DFT results

Q: What does DFT (r2SCAN) give for Ga replacing Al (GaAl) (next to 11 Al and 1 Ge) in Al$_8$Ge (I4/mmm, no. 139) (on 1 of 24 sublattice sites)?
A: The lattice constant c is 3.948 Å, the mean distance from the doped site to its 12 nearest neighbours is 2.839 Å and the change in volume per atom is 0.430 %.